First-principles data

Sr3PtGe2Te3O18 (space group P312), temperature: 300, mass of: Pt, mass: 72.6 by Boltzmann equation in PET-MAD, on a structure that the potential relaxed and DFT didn't, with Pt's mass set to 72.6 -> orientationally averaged κ_ph at room temperature from the BTE with a machine-learned force field and an artificial mass for one element 7.06 W/m-K, largest principal value of the MLIP-BTE lattice thermal conductivity tensor at room temperature after mass substitution on one element 8.62 W/m-K, lowest directional κ_L at room temperature from the phonon Boltzmann transport equation using a machine-learning interatomic potential, with one element's mass modified 3.93 W/m-K, lattice thermal conductivity anisotropy ratio κ_max/κ_min at room temperature (BTE, machine-learned potential, one element's mass changed) 2.19, mean lattice thermal conductivity κ_l at room temperature from Boltzmann transport using an ML potential, with all elements monoisotopic and one assigned a different mass 7.16 W/m-K, mean relative phonon linewidth at room temperature (BTE, machine-learning potential, one element's mass changed) 1.05 %